Calculated properties

Calculations on rhombohedral BeS in R3m with DFT-r2SCAN yield a mean atoms-in-molecules (AIM) basin volume for Be of 2.0 Å^3 and a mean atoms-in-molecules (AIM) basin volume for S of 26.9 Å^3.
With r2SCAN+U, we obtain for orthorhombic VB4O7 in Cmcm a 1D u_rms(V) at 298 K of 0.060 Å, a 1D u_rms(B) at 298 K of 0.058 Å and a 1D u_rms(O) at 298 K of 0.060 Å.
With DFT-PBEsol, we obtain for monoclinic GeTiO4 in P2/c (remark: without LO-TO splitting) a highest phonon wavenumber at q = 0 (without LO–TO splitting) of 781 cm^-1.
Calculations on tetragonal BaPr2PdO5 in P4/mbm with DFT-r2SCAN yield an electron effective mass mn* (density of states) of 9.1 mₑ, an effective conduction band density of states (300 K) of 6.8e+20 cm⁻³, a spacing of the two lowest CBs of 0.00 eV, an effective mass of holes of 3.8 mₑ, a hole density-of-states effective mass of 13 mₑ and a NV (300 K) of 1.2e+21 cm⁻³.